Calculated properties

monoclinic In3 Pd2 Y2 (C2/m) was studied in r2SCAN meta-GGA, where its unit-cell volume equals 310.1 Å³, its number of atoms in the cell equals 14 and its volume per atom equals 22.15 Å³.
tetragonal Ge1 N2 Sr1 (I-42d) was studied in mBEEF, where its cell volume equals 230.6 Å³ and its number of atoms in the cell equals 16.
Within rev-vdW-DF2, monoclinic Mo1 Se4 Sn1 (P2/m) is found to have a volume of the unit cell (Z = 1) of 140.9 Å³.
Within DFT (PBEsol), hexagonal sodium antimonide (P63/mmc) is found to have a unit cell volume (Z = 2) of 230.3 Å³.
Within mBEEF, cubic C1 Ge1 Sc3 (Pm-3m) is found to have a cell volume of 88.31 Å³ and a number of formula units Z of 1.
Within SevenNet-0 (machine-learned potential), Li5Al4 (P-3m1) is found to have a unit cell volume (9 atoms) of 144.8 Å³.
Cu3TaTe4 (P-43m) was studied in DFT (PBE), where its volume of the unit cell (8 atoms) equals 216.9 Å³.
monoclinic Ni1 Pd2 Ru1 Si4 (Pm) was studied in DFT (PBEsol), where its unit cell volume (Z = 2) equals 215.8 Å³ and its volume per atom equals 13.49 Å³.
cubic Ag1 Po2 Y1 (Fd-3m) was studied in PET-MAD-S 1.6 (machine-learned potential), where its unit cell volume (Z = 16) equals 2021 Å³.
rhombohedral Mg4 O5 Zn1 (R-3m) was studied in SevenNet-l3i5 (machine-learned potential), where its volume of the unit cell (hexagonal axes, 30 atoms) equals 292.5 Å³.
tetragonal Pb5 S4 Se1 (I4/mmm) was studied in DFT-LDA, where its volume of the conventional unit cell equals 511.8 Å³ and its number of formula units Z equals 2.
monoclinic As2 Cs1 F8 Rb1 (C2) was studied in r2SCAN meta-GGA, where its cell volume equals 479.5 Å³ and its number of formula units Z equals 2.
tetragonal Ag1 Al4 Ni3 (P-4m2) was studied in EAM (force field), where its cell volume (8 atoms) equals 119.0 Å³ and its volume per atom equals 14.88 Å³.
cubic Cu1 Fe1 Ga1 Ir1 (F-43m) was studied in r2SCAN meta-GGA, where its volume of the unit cell equals 209.9 Å³ and its number of atoms in the cell equals 16.
Within SevenNet-0 (machine-learned potential), trigonal Al3 Ga2 In3 N8 (P3m1) is found to have a cell volume of 205.7 Å³ and a number of atoms in the cell of 16.
RbCoF3 (Pm-3m) was studied in HSE06+D3, where its cell volume equals 69.25 Å³ and its number of formula units Z equals 1.